First-principles data

Compound; Symmetry; Case; Functional; Remark; Result
La3Au3Sb4; I-43d, #220; V_Au×, Au-rich regime; r2SCAN+rVV10; -; energy of formation with atoms fixed at their unrelaxed positions 1.35 eV
Ti3Nb2Mn5; P4/mmm, #123; -; r²SCAN; -; "D_calc 7.22 g/cm^3; cohesive energy 4.37 eV per atom; D(EF) 0.63 per eV per atom"
NaC6; R-3m, #166; -; PBEsol with the coupling to phonons; -; Sommerfeld constant γ 7.52 mJ/(mol K²)
Hf2Zr2NbS10; P3m1; at 0.5 GPa; HSE06+D3(BJ); -; calculated Eg 0.00 eV
ilmenite LN; -; Ti_Nb; r2SCAN with HSE06 band edges; -; double donor level (+/2+) below Ec 4.61 eV
Nb2PdSn2; C2/m, #12; -; PBEsol; -; ΔEf -0.29 eV per atom
PtI2Cl2; Cmmm, #65; -; r2SCAN+rVV10 shifted to the HSE06 gap; -; "refractive index at 589 nm for light polarized along a 2.60; n (E ∥ b, λ = 589 nm) 3.91; refractive index at 589 nm for light polarized along c 4.61"
Cs2NaAu2; C2/c, #15; -; r²SCAN; -; density of states at the Fermi energy including spin-orbit interaction 0.37 per eV per atom
SrRhTeO6; P-31c; (10-10) surface, ending in Te (out of RhTe) over half a plane of O, half a plane of O, Rh (out of RhTe) and Sr2O4; r²SCAN; -; calculated surface band gap 0.00 eV
Heusler ScPd2Sn(110); Fm-3m, #225; t_film = 11.5 Å; r2SCAN-L; -; average DOS within approximately ±0.2 eV of the Fermi level 0.479 states/eV per atom
Mg2Sn2As3P; C2; at 600 K; r2SCAN+rVV10; -; "wavenumber below which vibrational modes carry 50% of the heat current 36 cm⁻¹; wavenumber below which vibrational modes carry 90% of the heat current 87 cm⁻¹"
Li3FeHP2O8; P-1, #2; -; r2SCAN+U; -; "number of electrons in occupied 2p states per O atom 5.1; barycentre of the filled part of the O 2p band referenced to the valence band edge Ev -4.63 eV"
YbCdGe; P-62m, #189; -; r²SCAN; -; "interband part of Im ε(ω) at a photon energy of 3 eV 20; interband part of Im ε(ω) at a photon energy of 5 eV 5.7"
Ba2CdPuO6; P21/c; -; r²SCAN; -; energy separation to the next valence band of the same spin 0.00 eV
Zr3Ta4C7; P1, #1; V_Ta× (site 3 of 4), 42-atom supercell, elemental reference states; HSE06; doubtful: it includes the strain energy of another functional's geometry; defect formation energy 6.18 eV
ZnO (zinc(II) oxide); -; In_Zn–H_i complex; HSE06; -; "metastable donor level (0/+) above Ev 2.18 eV; metastable donor level (0/+) below Ec 0.35 eV"
GdOs2Al2B; P4/mmm, #123; -; r²SCAN; -; "bare Drude plasma energy 3.52 eV; minimum principal-axis bare plasma energy ħω_p,min 3.32 eV; lowest plasmon energy 15.24 eV; percentage of solar radiation absorbed by an opaque slab 52 %; visible light transmittance of a 10 nm film 38 %; hyperbolic bandwidth 0.00 eV"
cubic AlAs(110) with a hexagonal MoS2(0001) overlayer; -; -; r2SCAN+rVV10; -; "ideal work of separation (W_sep) 0.25 J m-2; shortest film–substrate distance 3.45 Å; interfacial dipole 0.14 eV"
AgTeAt; C2/m; -; r2SCAN+rVV10; -; "electron density-of-states effective mass 0.52 m₀; electron effective density of states (Nc) at 300 K 9.5e+18 per cm³; gap to the next-higher conduction band 0.94 eV; effective mass of a hole (m*h) 0.98 m₀; valence band DOS mass 3.2 m₀; effective valence band density of states (300 K) 1.4e+20 per cm³"
SrMoAsO2; P4/mmm, #123; -; r²SCAN; -; "D_calc 5.854 g/cm^3; average nearest-neighbor distance ⟨dNN⟩ 2.290 Å; a 4.051 Å; c-axis length 5.020 Å; As-site bond length averaged over the 2 nearest neighbours 2.510 Å"
CrNi2Pt; P4/mmm, #123; -; r2SCAN+SOC; -; "magneto-crystalline anisotropy energy density K_MCA 7.29 MJ/m³; magnetocrystalline anisotropy energy 2.3 meV per magnetic atom; anisotropy field 35 T; κ (magnetic hardness) 5.74; upper limit of the energy product 55 kJ/m³; net spin magnetization 0.53 T"
Sr3SnAs4; Pnma, #62; V_Sn; r2SCAN+rVV10 with HSE06 band edges; further charges may be stable; "E_ZPL (electron capture, initial charge +2) 0.77 eV; Franck–Condon relaxation energy on electron trapping by the +2 charge state 0.52 eV"
Ba3VO6; Cmc21, #36; -; r²SCAN; -; "number of electrons in occupied 5p states per Ba atom 5.9; barycentre of the filled part of the Ba 5p band referenced to the valence band edge Ev -10.55 eV; number of electrons in occupied 3d states per V atom 3.0; barycentre of the filled part of the V 3d band referenced to the valence band edge Ev -3.55 eV; number of electrons in occupied 2p states per O atom 5.1; barycentre of the filled part of the O 2p band referenced to the valence band edge Ev -2.01 eV"
SrCaP2; P-62m; -; perturbation theory (r2SCAN); -; electronic contribution to the dielectric constant as entered in AMSET 6.8